compound, space group, system, theory, remark, result
Ti₂Fe₃Si, "P6₃/mmc, no. 194", -, r²SCAN, -, spectral reflectance R(λ) at 450 nm 54 %; spectral reflectance R(λ) at 550 nm 59 %; spectral reflectance R(λ) at 633 nm 58 %; spectral reflectance R(λ) at 650 nm 58 %
PtSi, "Pmmn, no. 59", -, r²SCAN, -, electronic DOS in a window of about ±0.4 eV centered on the Fermi energy 0.236 states/eV per atom
La₂PS, "P4/mmm, no. 123", -, r²SCAN+rVV10, -, average interband ε₂ between 800 and 2500 nm 2.1
NiGe2P3, Cm, on the lattice of NiSi2P3, r²SCAN, -, 589 nm reflectivity 35.38 %; refractive index at 589 nm 3.305; Im(ñ) at 589 nm 1.388; refractive index at 193 nm 1.674; Im(ñ) at 193 nm 2.719
InAs₁₋ₓPₓ (x = 0.5625)/InₓAl₁₋ₓAs (x = 0.6875) heterojunction grown on InP(001), -, -, HSE06+SOC, -, barrier height for electrons going from InAs₀.₄₃₇₅P₀.₅₆₂₅ to In₀.₆₈₇₅Al₀.₃₁₂₅As 0.169 eV; barrier height for holes going from InAs₀.₄₃₇₅P₀.₅₆₂₅ to In₀.₆₈₇₅Al₀.₃₁₂₅As -0.062 eV; computed Eg(InAs₀.₄₃₇₅P₀.₅₆₂₅) 0.896 eV; computed Eg(In₀.₆₈₇₅Al₀.₃₁₂₅As) 1.003 eV
A15 Cr₃Ir, -, "(111) facet, terminated by a half layer of Ir, with 3 Cr beneath", r²SCAN, -, workfunction 4.10 eV
KCd2BO3BrCl, R3, -, rSCAN, doubtful: it includes the strain energy of another functional's geometry, ΔHf -1.83 eV atom⁻¹
Au(110)/Rb₂TeCl₆(110) stack, -, -, r²SCAN+rVV10 with HSE06 band edges, this method failed a lab check: a barrier's change between two metals on one substrate, Schottky barrier Φn 0.543 eV; Schottky barrier Φp 2.53 eV